First-principles data

DFT (r2SCAN) gives orthorhombic ordered In₀.₂₅Al₀.₇₅N in Pmm2 a unit-cell volume of 92.34 Å³, a number of atoms in the cell of 8 and a volume per atom of 11.54 Å³.

revPBE gives tetragonal ordered In₀.₅Al₀.₅Bi in P4̄m2 a unit-cell volume (4 atoms) of 149.1 Å³.

hybrid DFT (HSE06) predicts that CuInSeS in Cc has a unit-cell volume (Z = 4) of 370.4 Å³.

DFT (r2SCAN) gives triclinic Al11 Li1 P10 Te2 in P1 a unit-cell volume of 521.5 Å³ and a number of formula units Z of 1.

MACE-MPA-0 (a learned potential that was trained on PBE), at its own relaxed structure and not DFT's gives orthorhombic dipotassium peroxide in Cmce a unit-cell volume of 319.0 Å³ and a number of atoms in the cell of 16.

r²SCANh gives CuMg23Cd7InO32 in Cm a unit-cell volume (128 atoms) of 1638 Å³ and a volume per atom of 12.80 Å³.

r²SCAN+SOC predicts that orthorhombic Hg3 Mg1 Se1 Te3 in Pmm2 has a unit-cell volume (8 atoms) of 266.1 Å³.

hybrid DFT (HSE06) gives AlGa3C2O2 in Fmm2 a unit-cell volume of 380.4 Å³ and a number of atoms in the cell of 32.